compound; space group; method; result
Ba4Ag2Ga; R-3m; r2SCAN; "mean Bader basin volume (Ba) 34.7 Å³; mean Bader basin volume (Ag) 47.2 Å³; mean Bader basin volume (Ga) 39.2 Å³"
ZrTiC; Pmmn, no. 59; r2SCAN; "mean Bader basin volume (Zr) 20.8 Å³; mean Bader basin volume (Ti) 10.7 Å³; mean Bader basin volume (C) 14.5 Å³"
Zr2TiNi2Pd2As4; Pm, no. 6; r2SCAN; "mean Bader basin volume (Zr) 13.8 Å³; mean Bader basin volume (Ti) 10.4 Å³; mean Bader basin volume (Ni) 13.2 Å³; mean Bader basin volume (Pd) 17.7 Å³; mean Bader basin volume (As) 20.5 Å³"
C6H4ClN3; Fdd2, no. 43; r²SCAN+rVV10; "mean Bader basin volume (C) 10.6 Å³; mean Bader basin volume (H) 6.4 Å³; mean Bader basin volume (N) 12.5 Å³; mean Bader basin volume (Cl) 27.8 Å³"
Rb4PoO4; P-1, no. 2; r2SCAN; "mean Bader basin volume (Rb) 27.2 Å³; mean Bader basin volume (Po) 24.2 Å³; mean Bader basin volume (O) 19.1 Å³"
Mg12InSn3; P4/mmm; r2SCAN; "mean Bader basin volume (Mg) 10.4 Å³; mean Bader basin volume (In) 56.9 Å³; mean Bader basin volume (Sn) 57.5 Å³"
ScRhAu; P6_3/mmc, no. 194; r2SCAN; "mean Bader basin volume (Sc) 9.9 Å³; mean Bader basin volume (Rh) 19.7 Å³; mean Bader basin volume (Au) 20.6 Å³"
Y2RhPd3Ga4; P-4m2; r2SCAN; "mean Bader basin volume (Y) 16.0 Å³; mean Bader basin volume (Rh) 20.7 Å³; mean Bader basin volume (Pd) 22.0 Å³; mean Bader basin volume (Ga) 15.6 Å³"
Fr2PbS2; P2_1/c, no. 14; r²SCAN+rVV10; "mean Bader basin volume (Fr) 44.4 Å³; mean Bader basin volume (Pb) 31.8 Å³; mean Bader basin volume (S) 37.8 Å³"
MnUTe3; Cmcm, no. 63; r²SCAN+rVV10; "mean Bader basin volume (Mn) 13.4 Å³; mean Bader basin volume (U) 22.6 Å³; mean Bader basin volume (Te) 34.9 Å³"
Ni2In-type BaF2; -; r2SCAN; "mean Bader basin volume (Ba) 22.6 Å³; mean Bader basin volume (F) 13.9 Å³"
La8Co2Ru; C2/m; r2SCAN; "mean Bader basin volume (La) 32.7 Å³; mean Bader basin volume (Co) 26.4 Å³; mean Bader basin volume (Ru) 31.7 Å³"
NaTlBeF4; P2_1/m, no. 11; r²SCAN+rVV10; "mean Bader basin volume (Na) 7.8 Å³; mean Bader basin volume (Tl) 27.7 Å³; mean Bader basin volume (Be) 1.3 Å³; mean Bader basin volume (F) 14.7 Å³"
Ba2Mg3In4; Cmce, no. 64; r2SCAN; "mean Bader basin volume (Ba) 30.3 Å³; mean Bader basin volume (Mg) 11.7 Å³; mean Bader basin volume (In) 43.0 Å³"
MgZrPt4Zn2; P4/mmm, no. 123; r2SCAN; "mean Bader basin volume (Mg) 5.1 Å³; mean Bader basin volume (Zr) 11.8 Å³; mean Bader basin volume (Pt) 21.5 Å³; mean Bader basin volume (Zn) 11.4 Å³"
Sc2Fe5GeB2; P4/mbm; r2SCAN; "mean Bader basin volume (Sc) 9.7 Å³; mean Bader basin volume (Fe) 12.4 Å³; mean Bader basin volume (Ge) 16.9 Å³; mean Bader basin volume (B) 9.8 Å³"
YGe; Cmcm, no. 63; r2SCAN; "mean Bader basin volume (Y) 17.4 Å³; mean Bader basin volume (Ge) 28.3 Å³"
La2CuMnO6; C2/m, no. 12; r²SCAN+U; "mean Bader basin volume (La) 17.4 Å³; mean Bader basin volume (Cu) 8.2 Å³; mean Bader basin volume (Mn) 6.5 Å³; mean Bader basin volume (O) 11.4 Å³"
LiBiSn2Se4; P2/m; r²SCAN+rVV10; "mean Bader basin volume (Li) 4.2 Å³; mean Bader basin volume (Bi) 24.1 Å³; mean Bader basin volume (Sn) 22.8 Å³; mean Bader basin volume (Se) 32.3 Å³"
YBiTeO6; P-31c, no. 163; r2SCAN; "mean Bader basin volume (Y) 12.7 Å³; mean Bader basin volume (Bi) 18.5 Å³; mean Bader basin volume (Te) 8.6 Å³; mean Bader basin volume (O) 14.8 Å³"
CaPt3Ga2; P6/mmm, no. 191; r2SCAN; "mean Bader basin volume (Ca) 13.9 Å³; mean Bader basin volume (Pt) 22.5 Å³; mean Bader basin volume (Ga) 12.7 Å³"
CdGe5Br12; C2/m, no. 12; r²SCAN+rVV10; "mean Bader basin volume (Cd) 16.9 Å³; mean Bader basin volume (Ge) 17.5 Å³; mean Bader basin volume (Br) 34.8 Å³"
C4H8F4O2Te; C2/c, no. 15; r²SCAN+rVV10; "mean Bader basin volume (C) 7.4 Å³; mean Bader basin volume (H) 6.2 Å³; mean Bader basin volume (O) 11.8 Å³; mean Bader basin volume (Te) 14.1 Å³; mean Bader basin volume (F) 14.9 Å³"
Pt13Ag3; Amm2; r2SCAN; "mean Bader basin volume (Pt) 16.0 Å³; mean Bader basin volume (Ag) 13.6 Å³"
YPoBr; Pmmn; r²SCAN+rVV10; "mean Bader basin volume (Y) 16.3 Å³; mean Bader basin volume (Po) 49.0 Å³; mean Bader basin volume (Br) 41.9 Å³"
Ba2Au5Ge2; P4/mmm, no. 123; r2SCAN; "mean Bader basin volume (Ba) 27.9 Å³; mean Bader basin volume (Au) 30.7 Å³; mean Bader basin volume (Ge) 18.6 Å³"
HfTi2Ru; Immm, no. 71; r2SCAN; "mean Bader basin volume (Hf) 17.1 Å³; mean Bader basin volume (Ti) 13.2 Å³; mean Bader basin volume (Ru) 24.5 Å³"
Pt2Ga5; C2/c, no. 15; r2SCAN; "mean Bader basin volume (Pt) 22.2 Å³; mean Bader basin volume (Ga) 15.2 Å³"
WCrAl2; P4mm, no. 99; r2SCAN; "mean Bader basin volume (W) 22.0 Å³; mean Bader basin volume (Cr) 13.2 Å³; mean Bader basin volume (Al) 10.6 Å³"
Ti2Pt8Ge; Immm, no. 71; r2SCAN; "mean Bader basin volume (Ti) 8.9 Å³; mean Bader basin volume (Pt) 17.9 Å³; mean Bader basin volume (Ge) 10.3 Å³"
C30H44N2O4; P-1, no. 2; r²SCAN+rVV10; "mean Bader basin volume (C) 8.9 Å³; mean Bader basin volume (H) 6.7 Å³; mean Bader basin volume (O) 13.5 Å³; mean Bader basin volume (N) 17.0 Å³"
TiGeAs; P4/nmm; r2SCAN; "mean Bader basin volume (Ti) 10.2 Å³; mean Bader basin volume (Ge) 17.7 Å³; mean Bader basin volume (As) 21.9 Å³"